Y3Ni3Al (#63); DFT-r2SCAN; incompressibility 90 GPa
Hf3Nb2Ga3 (#193); DFT-r2SCAN; incompressibility 147 GPa
langbeinite-type Cs2Ni2Mo3O12; r2SCAN+U; incompressibility 50 GPa
ordered ZnS0.25Se0.5Te0.25 (#82); Stillinger-Weber (force field); incompressibility 76 GPa
Fe3InGaO6 (#1); r2SCAN+U; incompressibility 144 GPa
Mg3Te2Se (Cc); r2SCAN+rVV10; incompressibility 42 GPa
Ba2(TeO2)(TeO3) (Pm); DFT-r2SCAN; incompressibility 45 GPa
NbMo4N3 (#12); DFT (LDA); incompressibility 327 GPa